Simulation summary

Cu3PtO4 in P2/c was studied in a study of an altermagnet's splitting in HSE06 (with r²SCAN's k-mesh correction) (remark: from a coarse k-mesh), where its mean altermagnetic splitting in HSE06 equals 0.043 eV.

Within r2SCAN meta-GGA, NaPd3Sb2 in P6mm, #183 is found to have a net magnetic moment of 0.00 μB per atom.